First-principles data

[SevenNet-0 (machine-learned potential)] Ru3AgCu4 (Cm): unit cell volume = 222.0 Å³, number of atoms in the cell = 16
[r2SCAN+rVV10] Y4PtAsTe2 (P2/m, monoclinic): unit cell volume = 215.0 Å³, number of atoms in the cell = 8, volume per atom = 26.88 Å³
[DFT (r2SCAN)] SnGe4O9 (C2, monoclinic): unit cell volume = 358.4 Å³, number of formula units Z = 2
[DFT (r2SCAN)] ScRh3O6 (Pc, monoclinic): unit cell volume (Z = 2) = 208.2 Å³, volume per atom = 10.41 Å³
[DFT (r2SCAN)] CaTi4O9 (P4/n, tetragonal): unit cell volume (Z = 2) = 340.8 Å³
[vdW-DF-cx] Ba3LaTl2Pb6 (P-3m1): unit cell volume (12 atoms) = 413.6 Å³, volume per atom = 34.47 Å³
[DFT (r2SCAN)] PdAl4F15 (P-1, triclinic): unit cell volume = 439.6 Å³, number of atoms in the cell = 40
[N12] GaGe2Sb (I-42d, tetragonal): unit cell volume = 415.4 Å³, number of formula units Z = 4
[DFT (PBE)] YScMn2O6 (P-3m1, trigonal): unit cell volume = 120.6 Å³, number of formula units Z = 1
[vdW-DF2] W2HfMoSe8 (P1, triclinic): unit cell volume (Z = 1) = 290.9 Å³, volume per atom = 24.24 Å³
[DFT (r2SCAN)] LiSnS2 (R-3m, rhombohedral): unit cell volume (hexagonal axes, Z = 3) = 233.4 Å³
[DFT (PBEsol)] Nb2CN (Cmc21, orthorhombic): unit cell volume = 175.2 Å³, number of atoms in the cell = 16
[DFT (r2SCAN)] ZnAl2SeS3 (Cm): unit cell volume (14 atoms) = 301.4 Å³
[PET-MAD-S 1.6+D3(BJ) (machine-learned potential)] cristobalite-type BAsO4 (I-4, tetragonal): unit cell volume (12 atoms) = 135.4 Å³
[DFT (r2SCAN)] Cu2TlAlSe2S2 (P1, triclinic): unit cell volume (8 atoms) = 174.8 Å³
[DFT (r2SCAN)] CoPd4Pt5 (P4/mmm, tetragonal): unit cell volume = 147.4 Å³, number of formula units Z = 1